Computed values

Task: estimate the r²SCAN+rVV10 result for CaZn2Cl6 [C2/m].
Answer: energy above hull 44 meV/atom, cohesive energy 3.34 eV/atom and density 2.71 g/cm³

Q: What does r²SCAN+rVV10 give for Na3CmI6 [C2]?
A: The energy above hull is 11 meV/atom, the cohesive energy is 3.11 eV/atom, the density is 4.71 g/cm³, the net moment is 7 μB per formula unit and the formation energy with spin-orbit coupling is -1.464 eV/atom.

Task: estimate the r2SCAN result for lanthanum(III) oxide [R3̄c, no. 167].
Answer: energy above hull 51 meV/atom, cohesive energy 6.91 eV/atom and density 6.14 g/cm³
Experimentally, La2O3 (P-3m1) has a cohesive energy of 7.052 eV per atom (heats of formation) and a density of 6.51 g/cm³ (theoretical full density).

Q: What does r²SCAN+rVV10 give for Cs₅Au₂OI [Immm, no. 71]?
A: The energy above hull is 73 meV/atom, the cohesive energy is 2.66 eV/atom, the density is 5.12 g/cm³ and the formation energy with spin-orbit coupling is -0.874 eV/atom.